Computed values

gold (Au) by LAK -> cell volume V (4 atoms) 76.95 Å³
RhMoNbTi (F$\bar{4}$3m) by DFT-PBE -> unit-cell volume (Z = 4) 253.5 Å³
Sc$_{5}$PSe$_{4}$ (I4/m) by SevenNet-l3i5 (machine-learned potential) -> cell volume V (Z = 2) 403.6 Å³, volume per atom 20.18 Å³
K2Fe4UO10 (R3) by r2SCAN+U -> unit cell volume (hexagonal axes, Z = 3) 658.4 Å³
silicon carbide (SiC) (Cm) by PET-OMAD-S (machine-learned potential) -> volume of the conventional unit cell 212.8 Å³, number of formula units Z 10
niobium monotelluride (NbTe) (P6$_{3}$/mmc) by vdW-DF3-opt1 -> unit cell volume (Z = 2) 85.77 Å³, volume per atom 21.44 Å³
Cu2Ga3Al (P-4m2) by DFT-r2SCAN -> conventional cell volume 94.26 Å³, number of formula units Z 1
Mg$_{2}$Ba$_{2}$Li$_{2}$O$_{5}$ (P$\bar{3}$m1) by DFT-PBE -> unit cell volume 148.5 Å³, number of formula units Z 1, volume per atom 13.50 Å³
AgInP2Se5S (P1) by PBEsol+D3(BJ) -> volume of the unit cell 221.0 Å³, number of formula units Z 1
Cu2GaSeS2 (Cc) by DFT-r2SCAN -> volume of the unit cell (Z = 4) 459.8 Å³, volume per atom 19.16 Å³
Bi$_{6}$AgS$_{9}$ (C2/m) by r2SCAN+rVV10 -> conventional cell volume (32 atoms) 802.9 Å³, volume per atom 25.09 Å³
CuMgAs (P4/nmm) by revTPSS -> volume of the conventional unit cell (Z = 2) 100.5 Å³
Ga$_{2}$In$_{3}$P$_{3}$As$_{2}$ (R3m) by r2SCAN+D4 -> unit-cell volume (hexagonal axes, 30 atoms) 729.5 Å³, volume per atom 24.32 Å³
spinel hafnium(IV) nitride by DFT (LDA) (remark: doubtful) -> cell volume (Z = 8) 713.7 Å³
Bi2STe2 (Cm) by r2SCAN+D3(BJ) -> cell volume (20 atoms) 643.9 Å³, volume per atom 32.19 Å³
HgLu$_{24}$Sr$_{11}$O$_{48}$ (Imm2) by DFT-r2SCAN -> unit cell volume (168 atoms) 2359 Å³, volume per atom 14.04 Å³
Sr$_{2}$As (Fm$\bar{3}$m) by r2SCAN+rVV10 -> cell volume (Z = 4) 404.2 Å³
K2BeGe3 (Imm2) by r2SCAN+rVV10 -> volume of the conventional unit cell (12 atoms) 303.2 Å³, volume per atom 25.27 Å³
Sc$_{3}$SiN$_{2}$ (P6$_{3}$/mmc) by DFT-r2SCAN -> cell volume V 165.5 Å³, number of atoms in the cell 12
SiSn (Cm) by revPBE -> unit-cell volume (16 atoms) 359.0 Å³, volume per atom 22.44 Å³
Zn$_{2}$CdSrSi$_{2}$ (P$\bar{3}$m1) by BEEF-vdW -> cell volume V (Z = 1) 127.7 Å³
GaIn$_{4}$As$_{3}$N$_{8}$ (P3m1) by DFT-PBEsol -> unit-cell volume (16 atoms) 232.2 Å³
V5Pt (P-3m1) by DFT-PBE -> volume of the conventional unit cell (Z = 1) 81.90 Å³
NiSn (P63/mmc) by SG4 -> unit cell volume 66.95 Å³, number of atoms in the cell 4
VCu$_{3}$TeS$_{3}$ (R3m) by DFT-r2SCAN -> cell volume V (hexagonal axes, 24 atoms) 500.2 Å³
iridium diphosphide (IrP$_{2}$) (P2$_{1}$/c) by DFT-r2SCAN -> unit-cell volume 183.4 Å³, number of formula units Z 4, volume per atom 15.28 Å³
TiCsO$_{6}$Cl (P312) by DFT (LDA) -> cell volume 132.5 Å³, number of atoms in the cell 9, volume per atom 14.72 Å³
Mn$_{4}$Ce$_{4}$SiGe$_{3}$ (I4mm) by PET-OMat-S (machine-learned potential) -> cell volume V 462.8 Å³, number of formula units Z 2, volume per atom 19.28 Å³
TaNb2W3 (P4/mmm) by PET-MAD-S 1.6 (machine-learned potential) -> unit cell volume 101.7 Å³, number of formula units Z 1
Sn$_{3}$ZrO$_{8}$ (P2) by DFT-PBE -> unit cell volume 151.9 Å³, number of atoms in the cell 12, volume per atom 12.66 Å³
PtTe (R$\bar{3}$m) by DFT-r2SCAN -> unit cell volume (hexagonal axes) 283.4 Å³, number of formula units Z 6, volume per atom 23.62 Å³
bismuth stannate (Bi$_{2}$Sn$_{2}$O$_{7}$) (C2/m) by DFT-PBEsol -> volume of the conventional unit cell (Z = 2) 381.1 Å³, volume per atom 17.32 Å³